DFT results

- LiFeV(PO4)2F2 (P1): r²SCAN+U volume of the conventional unit cell (Z = 1) 171.0 Å³
- Sc2MgGeP4 (P21/m): r²SCAN+rVV10 volume of the conventional unit cell (32 atoms) 617.6 Å³
- LaGdIr2P2O2 (P4mm): r2SCAN volume of the conventional unit cell 133.1 Å³, number of atoms in the cell 8
- Ni6PtPd (Fm-3m): EAM (force field) volume of the conventional unit cell 374.0 Å³, number of atoms in the cell 32, volume per atom 11.69 Å³
- GaB3N2As2 (R3m): PET-OMat-S (machine-learned potential) volume of the conventional unit cell (hexagonal axes, Z = 3) 275.7 Å³
- Pd9Ag2Au (P-3m1): r2SCAN volume of the conventional unit cell 185.6 Å³, number of atoms in the cell 12, volume per atom 15.46 Å³
- Ti2ZnSi (P4/mmm): PBEsol volume of the conventional unit cell (4 atoms) 57.60 Å³
- CaAg4O3 (Ima2): r2SCAN volume of the conventional unit cell 980.5 Å³, number of atoms in the cell 64
- LaNiCuGa (R3m): r²SCAN+rVV10 volume of the conventional unit cell (hexagonal axes) 223.7 Å³, number of atoms in the cell 12
- Zr4Se3S (C2): PBEsol volume of the conventional unit cell 301.7 Å³, number of formula units Z 2
- hcp lead (P63/mmc): LDA volume of the conventional unit cell 57.59 Å³, number of atoms in the cell 2
- Pt6GeSi2 (Fmmm): PBEsol volume of the conventional unit cell (36 atoms) 564.0 Å³, volume per atom 15.67 Å³
- TlAs (F-43m): r2SCAN volume of the conventional unit cell 246.1 Å³, number of atoms in the cell 8
- B4PAsSb2 (R3m): r2SCAN volume of the conventional unit cell (hexagonal axes, Z = 3) 368.6 Å³
- MgCdSn2P4 (I-4): PET-OMAD-S (machine-learned potential) volume of the conventional unit cell 398.7 Å³, number of formula units Z 2, volume per atom 24.92 Å³
- FeInHf2O6 (P21/c): r²SCAN+U volume of the conventional unit cell (Z = 8) 1024 Å³
- Sc2Pt4AlGe (Amm2): r2SCAN volume of the conventional unit cell (Z = 2) 264.1 Å³, volume per atom 16.50 Å³
- RbHfBr3 (P63/mmc): SevenNet-0 (machine-learned potential) volume of the conventional unit cell (Z = 2) 325.8 Å³
- Ir2Pd2AlAs (P4mm): PET-MAD-S 1.6 (machine-learned potential) volume of the conventional unit cell 93.69 Å³, number of formula units Z 1
- beta-beryllium oxide: WC volume of the conventional unit cell (Z = 4) 58.22 Å³, volume per atom 7.277 Å³
- In8Sb7As (R3): PET-OMat-S (machine-learned potential) volume of the conventional unit cell (hexagonal axes) 1546 Å³, number of formula units Z 3, volume per atom 32.20 Å³
- MgCdTe2 (P-4m2): LDA volume of the conventional unit cell 129.7 Å³, number of formula units Z 1
- NbRuNiAl (F-43m): PET-OMat-S (machine-learned potential) volume of the conventional unit cell (Z = 4) 229.6 Å³
- Ag3Ga2BiSe6 (C2/m): r2SCAN volume of the conventional unit cell 523.5 Å³, number of atoms in the cell 24